Mn7O8 [No. 225], double counting: following, kelvin: 600; PBEsol+DMFT at 600 K, paramagnetic; PM-state E_gap (DMFT) 2.8 eV; largest long-lived local moment of the paramagnet along a single axis from dynamical mean-field theory 4.8 μ_B; largest DMFT instantaneous local moment m_inst along the spin quantisation axis 4.85 μ_B
RbBF4 [I-4]; PBEsol, harmonic; PBEsol frequency of the lowest zone-center optical mode (imaginary given as negative) 49 1/cm; PBEsol wavenumber of the highest mode at q = 0 with no LO-TO correction 1036 1/cm; PBEsol-calculated frequency of the lowest-lying cell-doubling phonon (negative for an unstable mode) -21 1/cm; PBEsol minimum phonon frequency ω_min (negative if imaginary, otherwise set to 0) -21 1/cm; ω_max (PBEsol phonons) 1121 1/cm
CuAuI2 [Cccm]; r²SCAN+rVV10 (remark: without LO-TO splitting); highest Γ-point phonon frequency 208 1/cm
HfNbCN [No. 156]; SevenNet-l3i5 (machine-learned potential); average volume per atom 12 Å³ per atom
Sr2NI [R-3m], no spin; r²SCAN+rVV10; shear elastic modulus 30 GPa; Young's modulus (Y) 74 GPa
MgCN2 [No. 122]; GGA-PBE; formation energy -0.1 eV/atom; vs experiment: MgCN2 (R-3m): formation enthalpy -60.3 kcal/mol (298 K)
β-Li2SO4 [No. 14]; r²SCAN; clamped-ion dielectric permittivity ε(∞) 2.19; minimum optical vibrational frequency 75 1/cm; highest phonon frequency at Γ with the non-analytical term correction 1228 1/cm; inverse effective dielectric constant (1/ε∞ − 1/ε_0) 0.229
AgPbTeI [No. 156]; HSE; calculated direct band gap 1.72 eV